DFT results

With r2SCAN, we obtain for SrCa2LaPt in P4/mmm an energy above the convex hull of 32 meV/atom, an E$_{coh}$ of 3.63 eV/atom, an electronic density of states at the Fermi level N(E$_{F}$) of 0.56 per eV per atom, a γ$_{band}$ of 6.60 mJ/(mol K²), a crystal density of 4.35 g/cc and a formation energy E$_{f}$ calculated with spin–orbit coupling (SOC) of -0.492 eV/atom.
Calculations on Hf$_{3}$Co$_{2}$RhGa$_{3}$ in P-62m with r2SCAN yield an energy above the convex hull of 5 meV/atom, an E$_{coh}$ of 5.35 eV/atom, an electronic density of states at the Fermi level N(E$_{F}$) of 0.65 per eV per atom, a γ$_{band}$ of 13.68 mJ/(mol K²), a crystal density of 11.41 g/cc and a formation energy E$_{f}$ calculated with spin–orbit coupling (SOC) of -0.630 eV/atom.
Calculations on Co5Zn2GeB2 in P4/mbm with r2SCAN yield an energy above the convex hull of 53 meV/atom, an E$_{coh}$ of 4.39 eV/atom, an electronic density of states at the Fermi level N(E$_{F}$) of 0.21 per eV per atom, a γ$_{band}$ of 5.0 mJ/(mol K²) and a crystal density of 8.54 g/cc.
Calculations on half-Heusler LiInGe in F-43m with r2SCAN yield an energy above the convex hull of 0.0 meV/atom, an E$_{coh}$ of 2.95 eV/atom, an electronic density of states at the Fermi level N(E$_{F}$) of 0.001 per eV per atom, a γ$_{band}$ of 0.006 mJ/(mol K²) and a crystal density of 5.12 g/cc.
With r2SCAN, we obtain for Sc$_{3}$CSeF in P2$_{1}$/m an energy above the convex hull of 60 meV/atom, an E$_{coh}$ of 5.69 eV/atom, an electronic density of states at the Fermi level N(E$_{F}$) of 0.48 per eV per atom, a γ$_{band}$ of 6.78 mJ/(mol K²) and a crystal density of 4.18 g/cc.
Calculations on RhPtCuAl in F-43m with r2SCAN yield an energy above the convex hull of 0.0 meV/atom, an E$_{coh}$ of 5.35 eV/atom, an electronic density of states at the Fermi level N(E$_{F}$) of 0.35 per eV per atom, a γ$_{band}$ of 3.36 mJ/(mol K²), a crystal density of 12.13 g/cc and a formation energy E$_{f}$ calculated with spin–orbit coupling (SOC) of -0.686 eV/atom.
Calculations on SrCaAu$_{2}$P$_{2}$ in P-3m1 with r2SCAN yield an energy above the convex hull of 0.0 meV/atom, an E$_{coh}$ of 3.95 eV/atom, an electronic density of states at the Fermi level N(E$_{F}$) of 0.05 per eV per atom, a γ$_{band}$ of 0.66 mJ/(mol K²), a crystal density of 7.37 g/cc and a formation energy E$_{f}$ calculated with spin–orbit coupling (SOC) of -1.045 eV/atom.
With r2SCAN, we obtain for YCoSi$_{2}$ in Cmcm an energy above the convex hull of 0.0 meV/atom, an E$_{coh}$ of 5.29 eV/atom, an electronic density of states at the Fermi level N(E$_{F}$) of 0.44 per eV per atom, a γ$_{band}$ of 4.16 mJ/(mol K²) and a crystal density of 5.26 g/cc.